First-principles data

Formula; Space group; System; Theory; Remark; Result
Sr2GeO2S2; C2/m; on the lattice of Sr2SnO2S2; DFT-PBEsol; -; "shear modulus (Hill average) 23.10 GPa; Young's modulus (Hill average) 59.39 GPa; Poisson's ratio (Hill average) 0.285; longitudinal speed of sound in a polycrystal 4.298 km/s; transverse speed of sound in a polycrystal 2.356 km/s"
Fr2CdTe2; Ibam; -; DFT-r2SCAN; doubtful; hole mass (harmonic mean over directions) 1.210 m_e
TiCrO4; P2/c; -; DFT-HSE06; -; calculated least direct gap 1.76 eV
NiCoSe2; P-4m2; -; r2SCAN + spin-orbit coupling; -; "orbital moments (spins along c, Co) 0.072 μB; orbital moments (spins along b, Co) 0.089 μB"
InCuAg2; Pmm2; -; DFT-r2SCAN; doubtful: it relaxed to a cell whose proportions differ from the given one's by over 8%; lowest optical phonon at the zone centre (negative if imaginary) 84.47 cm⁻¹
C12H22Se2Si2; P-1; -; r2SCAN+rVV10 shifted to the HSE06 gap; -; "refractive index at 589 nm (at 33° from b) 1.69; refractive index at 589 nm (at 37° from a) 1.74; refractive index at 589 nm (at 23° from c) 1.86"
InCu2Sr2; Cmmm; -; DFT-r2SCAN; -; "reflectance (450 nm) 42 %; reflectance (550 nm) 50 %; reflectance (633 nm) 63 %; reflectance (650 nm) 65 %"
Mo2V2O11; R-3m; -; r2SCAN+rVV10; -; "shear modulus 31.8 GPa; Young's modulus 82.3 GPa; Poisson ratio 0.29; density 3.80 g/cm³; hydrostatic bulk modulus 51.3 GPa; universal anisotropy index 2.1"